Mobile holes (h⁺) in cubic yttrium oxyfluoride in F-43m, No. 216 was studied in HSE06 with spin–orbit coupling, where its Seebeck coefficient at 300 K and a carrier concentration of 1e+18 cm⁻³ equals 874 μV K⁻¹, its Seebeck coefficient at 300 K and a carrier concentration of 1e+19 cm⁻³ equals 676 μV K⁻¹, its Seebeck coefficient at 300 K and a carrier concentration of 1e+20 cm⁻³ equals 478 μV K⁻¹ and its Seebeck coefficient at 300 K and a carrier concentration of 1e+21 cm⁻³ equals 287 μV K⁻¹.
WSnSr2O6 in P21/c, No. 14 was studied in r²SCAN, where its average volume per atom equals 15.4 Å3/atom.
Within r2SCAN+U, AgPdCrO4 in Imma (at 600 K) is found to have a heat-carrier mean free path (median) of 5.0 nm, a κ-weighted median phonon speed of 2.3 km/s and a median τ of heat-carrying phonons of 2.2 ps.
MgSn4 in I4/mmm was studied in r²SCAN, where its mean atoms-in-molecules (AIM) charge on Mg equals 1.50 e and its mean atoms-in-molecules (AIM) charge on Sn equals -0.37 e.